Within r²SCAN, orthorhombic Pd5PtBi2 in Pbam is found to have a lightness in the CIE L*a*b* color space of 85, a color coordinate a* of 0.00, a CIE 1976 b* coordinate of 3 and a CIELAB chroma of 3.
Within r²SCAN, orthorhombic Np2ClF5 in Immm is found to have a me* (DOS) of 17 m0, a NC (300 K) of 1.8e+21 cm^-3, an energy separation to the next conduction band of the same spin of 0.00 eV, a m*_DOS,h of 31 m0, a NV (300 K) of 4.4e+21 cm^-3 and an energy separation to the next valence band of the same spin of 0.00 eV.
NaPt3O4 in Pm-3n was studied in r²SCAN, where its imaginary part of the dielectric constant due to interband transitions at 3 eV equals 6.0 and its imaginary part of the dielectric constant due to interband transitions at 5 eV equals 5.3.
the orthorhombic NaCaClBr2 (1 0 0) surface in Cmcm (8.2 Å slab) was studied in HSEsol, where its theoretical band gap equals 4.66 eV.
Within r²SCAN, tetragonal Pt5TlAs in P4/mmm is found to have a Vzz(Tl) of 3.68 ×10²¹ V/m², an EFG asymmetry parameter η at the Tl site of 0.00, a Vzz(As) of 2.20 ×10²¹ V/m², an EFG asymmetry parameter η at the As site of 0.00, an As quadrupolar coupling constant CQ (absolute value) of 16.5 MHz and a highest As NQR frequency of 8.27 MHz.
Within r²SCAN, orthorhombic YAg6In6 in Immm is found to have a Fermi-level DOS projected onto Y 4d orbitals (per eV per Y atom) of 0.80, a Fermi-level DOS projected onto Ag 4d orbitals (per eV per Ag atom) of 0.046, a Fermi-level DOS projected onto In 5s orbitals (per eV per In atom) of 0.077 and a Fermi-level DOS projected onto In 5p orbitals (per eV per In atom) of 0.30.
Si substituting for Be in BeCu in Pm-3m (1 in 16) was studied in GGA-PBEsol, where its mean density of states in a window of roughly ±0.4 eV centred on EF equals 0.247 states/eV per atom.
monoclinic PdCuBr6 in C2/m was studied in r2SCAN+rVV10 (remark: doubtful: it includes the strain energy of another functional's geometry), where its formation energy per atom equals -0.53 eV per atom.